DFT results

## CsKRe2O8 (space group R-3m)
r²SCAN results
quadrupole coupling size (K): 4.59 MHz
highest NQR line (K): 2.30 MHz
field gradient Vzz (Re): 1.02 ×10²¹ V/m²
field gradient's asymmetry (Re): 0.01
quadrupole coupling size (Re): 47.9 MHz
highest NQR line (Re): 14.4 MHz

## NbTaP2 (space group Pmm2, #25)
r2SCAN+rVV10+SOC results
volume: 15.7 Å³ per atom

## PtCu2Er2Ba3O10 (001) (space group C2/m, #12), top layer half a plane of O, then Cu, ErO2, Ba, ErO2, Cu, 2 O and O, from the bulk band edges
HSE06 results
remark: 4f levels left out
surface ionization energy: 6.13 eV

## SnYTe (space group P4/nmm, #129)
r2SCAN+rVV10 results
field gradient Vzz (Y): 0.65 ×10²¹ V/m²
field gradient's asymmetry (Y): 0.00
field gradient Vzz (Sn): -20.3 ×10²¹ V/m²
field gradient's asymmetry (Sn): 0.00
field gradient Vzz (Te): -2.62 ×10²¹ V/m²
field gradient's asymmetry (Te): 0.00

## MnLiKSe2 (space group I-4m2, #119)
r2SCAN shifted to the HSE06 gap results
refractive index at long wavelengths: 2.14
electronic permittivity: 4.58
refractive index at 589 nm: 2.25
birefringence at long wavelengths: 0.091
birefringence at 589 nm: 0.123
Abbe number: 13

## Zn3NiSn4P16O48 (space group P1)
r²SCAN results
volume: 14.2 Å³ per atom

## ThAg2K2S4 (space group C2/m, #12), +1.6% [100] uniaxial strain
r²SCAN results
lowest optical phonon at the zone centre (negative if imaginary): 56.30 cm⁻¹

## NbCaF6 (space group P-1, #2)
r2SCAN shifted to the HSE06 gap results
refractive index at long wavelengths: 1.42
electronic permittivity: 2.02
refractive index at 589 nm: 1.47
birefringence at long wavelengths: 0.008
birefringence at 589 nm: 0.012
onset of direct absorption at 1 per μm: 2.35 eV

## LaSbO3 (space group R3m)
r²SCAN results
hole mass (in the ab plane): 4.3 m_e
hole mass (along c): 6.8 m_e

## BiLi2RbCl6 (11-20) (space group R-3, #148), 9.9 Å thick film
HISS results
remark: doubtful: the cell's symmetry or starting geometry may have kept it from a lower structure
calculated smallest direct gap: 4.817 eV

## InAuSc2 (space group P4/mmm, #123), at 0.5 GPa
PBEsol results
density of states within about 0.2 eV of the Fermi level: 0.799 states/eV per atom

## Mn3TiSb2P6O24 (space group P1, #1)
r2SCAN+U results
volume: 13.0 Å³ per atom

## Au21Ag2Ba4Cs2 (space group C2/m, #12)
r2SCAN+rVV10 results
density: 12.39 g/cm³
energy above competing phases: 49 meV/atom
cohesive energy: 3.72 eV/atom
states at Fermi level: 0.43 per eV per atom

## OsMgPbO6 (space group P312, #149)
r²SCAN results
volume: 13.1 Å³ per atom

## RuSnFeO6 (space group P4_2nm, #102)
r2SCAN+U results
states at Fermi level with spin-orbit coupling: 0.03 per eV per atom

## Ge2Si5C (space group I-4, #82)
HSE06 results
volume: 17.5 Å³ per atom